Calculated properties

Formula	Symmetry	Functional	Result
monoclinic lutetium(III) oxide	-	PBE	cell volume V (30 atoms) 398.7 Å³
hexagonal-diamond germanium	P63/mmc	TPSS	cell volume 94.89 Å³; number of atoms in the cell 4
Sc2InAlN4	Pmmm	PBEsol	conventional cell volume 87.80 Å³; number of atoms in the cell 8
La4Y2O9	C2/m	MACE-MPA-0+D3(BJ) (machine-learned potential)	unit cell volume 458.3 Å³; number of atoms in the cell 30
RbBiRu2O6	P4/mmm	SevenNet-l3i5 (machine-learned potential)	unit cell volume (10 atoms) 127.1 Å³; volume per atom 12.71 Å³
SrCa2PbTe4	P2/m	r2SCAN	unit cell volume 276.8 Å³; number of formula units Z 1
dilithium peroxide (LiO)	F-43m	MS2	unit cell volume (8 atoms) 86.62 Å³
LiTiO2	Fddd	r²SCAN+U	volume of the conventional unit cell 291.8 Å³; number of atoms in the cell 32; volume per atom 9.120 Å³
EuSO4	I-42m	r²SCAN+rVV10	unit cell volume (Z = 2) 166.9 Å³
AgGa4AlSe8	P-42m	LDA	unit cell volume 327.0 Å³; number of formula units Z 1
PaIBr	C2/m	r²SCAN+rVV10	cell volume V (Z = 4) 373.4 Å³
TiGaAl	P-6m2	PET-OMAD-S (machine-learned potential)	cell volume 46.34 Å³; number of atoms in the cell 3
La4PtAu3Ge8	Cm	PET-MAD-S 1.6 (machine-learned potential)	unit cell volume (32 atoms) 702.0 Å³
tetragonal triuranium silicide	-	PBEsol	unit cell volume (16 atoms) 294.1 Å³
B2 MgY	Pm-3m	AM05	unit cell volume 53.73 Å³; number of atoms in the cell 2
MgCdS2	P3m1	PET-OMat-S (machine-learned potential)	volume of the unit cell (4 atoms) 98.45 Å³; volume per atom 24.61 Å³
zirconium orthosilicate (ZrSiO4)	P-6m2	PBE	conventional cell volume (12 atoms) 284.7 Å³; volume per atom 23.73 Å³
Pt2P8IF23	Cm	HSE06+D3	cell volume 1225 Å³; number of atoms in the cell 68
CaMgAgAuZn	C2221	PBEsol	volume of the unit cell (Z = 4) 413.9 Å³
half-Heusler lithium zinc arsenide	F-43m	PET-OMat-S (machine-learned potential)	cell volume (12 atoms) 212.0 Å³
Fe2NiSi	Imm2	HSE06	conventional cell volume 90.77 Å³; number of atoms in the cell 8
Ga4P3As	Amm2	PET-MAD-S 1.6 (machine-learned potential)	cell volume 333.6 Å³; number of formula units Z 2
Hf3WAl2C2	P3m1	PBE	volume of the unit cell (8 atoms) 126.1 Å³
Ga4Sb3As	I-42m	r²SCAN+rVV10	volume of the conventional unit cell 429.8 Å³; number of atoms in the cell 16
Hf3Ge2SiO12	C2/c	r2SCAN	volume of the unit cell (72 atoms) 729.4 Å³
Lu3TlN	Pm-3m	r2SCAN	unit-cell volume (5 atoms) 100.9 Å³; volume per atom 20.17 Å³
IrNiGeSi	Pm	PET-MAD-S 1.6 (machine-learned potential)	unit cell volume (8 atoms) 110.3 Å³
SrBe2P2	P-3m1	r2SCAN	cell volume V (5 atoms) 87.13 Å³
La2RhIn	Cmcm	r2SCAN	unit cell volume 462.2 Å³; number of atoms in the cell 16
IrPt2AgO6	R3	PBEsol	unit cell volume (hexagonal axes) 349.9 Å³; number of atoms in the cell 30; volume per atom 11.66 Å³
Mo4MnSi3	I4/mcm	PBE	cell volume 443.8 Å³; number of atoms in the cell 32
Sc3Ni2Ir	P-3m1	r²SCAN+rVV10	conventional cell volume (12 atoms) 190.1 Å³